Y2B5 (P2_1/c, monoclinic), (001) facet, terminated by a half-occupied layer of Y over B
functional: DFT-r2SCAN
outer atoms move out from slab middle (Y): -0.07 Å

AuPd2Sr6 (P-31m, trigonal), (0001) facet, terminated by a half-occupied layer of Au over 3 Sr
functional: DFT-r2SCAN
outer atoms move out from slab middle (Au): -0.11 Å

D022 Pd3Ta (I4/mmm, tetragonal), (112) facet, terminated by Pd3Ta over Pd3Ta
functional: DFT-r2SCAN
outer atoms move out from slab middle (Pd): 0.02 Å
outer atoms move out from slab middle (Ta): -0.20 Å

CsNiBr3 (cesium nickel bromide) (P6_3/mmc, hexagonal), (10-11) facet, terminated by 0.5 Br (out of 2 Br) over a half-occupied layer of Ni, 1.5 Br (out of 2 Br) and CsBr
functional: r²SCAN+U+rVV10
outer atoms move out from slab middle (Br): 0.25 Å

MnGd3I3 (P2_1/m, monoclinic), (001) facet, terminated by I over I and Gd
functional: r²SCAN+rVV10
outer atoms move out from slab middle (I): 0.10 Å

Mg2BaP2 (P-3m1, trigonal), (10-11) facet, terminated by Mg over P
functional: r²SCAN+rVV10
outer atoms move out from slab middle (Mg): -0.38 Å

B1 yttrium phosphide, (100) facet, terminated by YP over YP
functional: DFT-r2SCAN
outer atoms move out from slab middle (Y): -0.10 Å
outer atoms move out from slab middle (P): 0.04 Å

monoclinic silver(II) oxide, (001) facet, terminated by O over 2 Ag
functional: DFT-r2SCAN
outer atoms move out from slab middle (O): -0.43 Å

α-PbO2-type magnesium fluoride, (010) facet, terminated by 2 F over Mg
functional: DFT-r2SCAN
outer atoms move out from slab middle (F): 0.01 Å

Pd2UGe2 (I4/mmm, tetragonal), (001) facet, terminated by a half-occupied layer of U over Ge
functional: DFT-r2SCAN
outer atoms move out from slab middle (U): -0.43 Å

Bi4Ni2Mg (Cmcm, orthorhombic), (001) facet, terminated by 2 Bi over MgNi2
functional: r²SCAN+rVV10
outer atoms move out from slab middle (Bi): 0.02 Å

Ba3IrO7 (P4/mbm), (101) surface, ending in BaO over O
functional: DFT-r2SCAN
outer atoms move out from slab middle (O): 0.28 Å
outer atoms move out from slab middle (Ba): -0.23 Å

LaAgTeS (R-3m), (10-17) surface, ending in Ag over La
functional: r²SCAN+rVV10
outer atoms move out from slab middle (Ag): -1.21 Å

kagome iron monostannide, (0001) facet, terminated by a half-occupied layer of Sn over Fe3Sn
functional: DFT-r2SCAN
outer atoms move out from slab middle (Sn): 0.02 Å

GaNi3Mg2 (R-3m, rhombohedral), (10-11) facet, terminated by a half-occupied layer of Ni over Mg
functional: DFT-r2SCAN
outer atoms move out from slab middle (Ni): -0.17 Å

In2CuAgSe4 (I-42m, tetragonal), (102) facet, terminated by Se over AgCuIn2Se2
functional: r²SCAN+rVV10
outer atoms move out from slab middle (Se): -0.01 Å

Ga4Pt2Sc3 (C2/m, monoclinic), (001) facet, terminated by Ga over Sc
functional: DFT-r2SCAN
outer atoms move out from slab middle (Ga): -0.41 Å

low-temperature monoclinic barium bismuthate (P2_1/c, monoclinic), (10-1) facet, terminated by a half-occupied layer of O over O
functional: DFT-r2SCAN
outer atoms move out from slab middle (O): -0.56 Å

BaCu9Ge4 (I4/mcm), (001) surface, ending in half a plane of Ba over 2 Cu
functional: DFT-r2SCAN
outer atoms move out from slab middle (Ba): -0.03 Å

Ga6Sr5O14 (P2_1/c, monoclinic), (101) facet, terminated by a half-occupied layer of O over a half-occupied layer of O and O
functional: DFT-r2SCAN
outer atoms move out from slab middle (O): -0.38 Å

ordered In0.5Ga0.5Bi (I-42d, tetragonal), (101) facet, terminated by a half-occupied layer of Bi over In
functional: r²SCAN+rVV10
outer atoms move out from slab middle (Bi): -0.28 Å

CoB2S4O16 (P2_1/c, monoclinic), (10-1) facet, terminated by O (out of 3 O) over O, S, a half-occupied layer of O, O, S, BO, 2 O (out of 3 O) and Co
functional: r²SCAN+U
outer atoms move out from slab middle (O): -0.15 Å

α-MnAs (P63/mmc), (10-12) surface, ending in As over 2 Mn
functional: DFT-r2SCAN
outer atoms move out from slab middle (As): 0.01 Å

Zr10Si7 (P-31m, trigonal), (0001) facet, terminated by a half-occupied layer of Zr over Zr3Si3
functional: DFT-r2SCAN
outer atoms move out from slab middle (Zr): -0.11 Å